DFT results

- Ca3RhAs2 (space group Pnma): r²SCAN energy above hull 59 meV/atom, cohesive energy 4.03 eV/atom, states at Fermi level 0.32 per eV per atom, unenhanced Sommerfeld coefficient 4.56 mJ/(mol K²), density 4.33 g/cm³
- La2Pd3Al4Si (space group P-4m2, #115): r²SCAN energy above hull 91 meV/atom, cohesive energy 4.73 eV/atom, states at Fermi level 0.61 per eV per atom, unenhanced Sommerfeld coefficient 14.4 mJ/(mol K²), density 6.20 g/cm³